Simulation summary

r2SCAN+D4 run on (11-20)-oriented ω-Zr surface (#191) finished: work function = 4.20 eV [experiment: Zr (P63/mmc): work function 4.12 eV (thermionic emission)]
r²SCAN run on (110)-oriented L21 SnPt2Sc surface, SnPt2Sc termination above SnPt2Sc finished: work function = 4.15 eV
r²SCAN run on (331)-oriented Heusler AlTiCo2 surface finished: work function = 4.01 eV
r²SCAN run on Yb2Cr2C3 (C2/m), (100) surface, ending in half a plane of C over Yb finished: work function = 3.67 eV